Simulation summary

According to r2SCAN+rVV10, C2/c ZrMo2O8(001) on P31c Si3N4(10-10) has a work of separation of 1.28 J/m², a shortest distance across of 1.65 Å and an interface dipole of -0.41 eV. At the DFT (r2SCAN) level, the (001) surface of BaCu2Ge2O7 (Pnma) (ending in 2 O over 2 Cu, from the bulk band edges) shows a surface electron affinity of 4.34 eV.